First-principles data

At the PET-OMAD-S (machine-learned potential) level, Al5As4Bi in I-4 shows a bulk modulus B of 61 GPa.
At the r2SCAN+U level, graftonite Fe3P2O8 in P2_1/c shows a bulk modulus B of 89 GPa.
According to r²SCAN, Zn4Si10O23F2 in C2 has a bulk modulus B of 41 GPa.
According to r2SCAN+rVV10, HgC4N3H5Cl2 in P2_1/m has a bulk modulus B of 17 GPa.
At the r2SCAN+rVV10 level, La9CSb5O4 in P4/n shows a bulk modulus B of 67 GPa.
At the r²SCAN level, CuCa3Ba in Pm-3m shows a bulk modulus B of 20 GPa.
At the PBEsol level, HgCd2MgS4 in P3m1 (on the lattice of MgCd2HgSe4) shows a bulk modulus B of 31 GPa.
At the r2SCAN+rVV10 level, K6Si2OS6 in P2_1/c shows a bulk modulus B of 26 GPa.
At the PBEsol level, V6CN2 in P-31m shows a bulk modulus B of 281 GPa.
According to SevenNet-l3i5 (machine-learned potential), In2GaAl3N6 in P31m has a bulk modulus B of 161 GPa.
At the r2SCAN+U level, CrW3P6O24 in P1 shows a bulk modulus B of 61 GPa.
At the r²SCAN level, UNi2 in P63/mmc shows a bulk modulus B of 147 GPa.
According to PBEsol, Cr2TiMo3V6 in Immm has a bulk modulus B of 219 GPa.
At the PET-MAD-S 1.6 (machine-learned potential) level, YSc2InN4 in P-42m shows a bulk modulus B of 129 GPa.
According to r2SCAN+rVV10, WBa5N5 in C2/m has a bulk modulus B of 35 GPa.
In experiments on Al (Fm-3m), the bulk modulus is 72 GPa (298 K). At the PET-MAD-S 1.6 (machine-learned potential) level, hcp Al in P63/mmc shows a bulk modulus B of 86 GPa.